MgCd2ZnSe4 in Pm, at 1 GPa | DFT (PBEsol) (remark: without LO-TO splitting) | ω_max(Γ) 283 cm⁻¹
AuNaO2 in Cmcm, No. 63 | DFT (PBEsol) (remark: without LO-TO splitting) | ω_max(Γ) 606 cm⁻¹
Nb5VMo2 in C2 | r2SCAN meta-GGA (remark: without LO-TO splitting) | ω_max(Γ) 244 cm⁻¹
CdPb3SSe3 in Imm2, No. 44, (001) in-plane biaxial strain of +0.5% | r2SCAN+rVV10 (remark: without LO-TO splitting) | ω_max(Γ) 220 cm⁻¹